Calculated properties

With DFT-r2SCAN, we obtain for Ba1 Ca1 Ga3 in Cmcm, No. 63 a D(EF) of 0.67 per eV per atom.
Calculations on Cu2 La1 Na1 P2 in P-3m1, No. 164 with DFT-r2SCAN yield a D(EF) of 0.11 per eV per atom.
With DFT-r2SCAN, we obtain for Ca1 La2 Y6 in P-1, No. 2 a D(EF) of 0.99 per eV per atom.
With DFT-r2SCAN, we obtain for Au1 Pd2 Ti2 in Cmcm, No. 63 a D(EF) of 0.70 per eV per atom.
With DFT-r2SCAN, we obtain for Pd1 Ti2 W1 in P4/mmm, No. 123 a D(EF) of 0.63 per eV per atom.
Calculations on Al1 Cu6 Sr2 Zn1 in C2/m, No. 12 with DFT-r2SCAN yield a D(EF) of 0.39 per eV per atom.
Calculations on Ba2Ga2Ge2As in C2/m with DFT-r2SCAN yield a D(EF) of 0.34 per eV per atom.
With r2SCAN+rVV10, we obtain for Cd1 Sb2 Yb2 in Cmc21, No. 36 a D(EF) of 0.25 per eV per atom.
With DFT-r2SCAN, we obtain for Ge2 La2 Pt1 in C2/m, No. 12 a D(EF) of 0.38 per eV per atom.
With DFT-r2SCAN, we obtain for Al1 Ir3 Si4 Y2 in P-4m2, No. 115 a D(EF) of 0.45 per eV per atom.
With DFT-r2SCAN, we obtain for Hf2 Mg1 N4 Zr1 in Imma, No. 74 a D(EF) of 0.21 per eV per atom.
With DFT-r2SCAN, we obtain for Ge13 Ir4 Pr3 in Pm-3n, No. 223 a D(EF) of 0.38 per eV per atom.
Calculations on Ga1 Pt9 Sn2 in P4/mmm, No. 123 with DFT-r2SCAN yield a D(EF) of 0.41 per eV per atom.
With DFT-r2SCAN, we obtain for Ge2 Ni9 Sn1 in P4/mmm, No. 123 a D(EF) of 0.45 per eV per atom.
With DFT-r2SCAN, we obtain for Hf1 Nb1 Ti4 in P21/m, No. 11 a D(EF) of 1.23 per eV per atom.
With DFT-r2SCAN, we obtain for Ba2Pt3ZnGa4 in P-4m2 a D(EF) of 0.51 per eV per atom.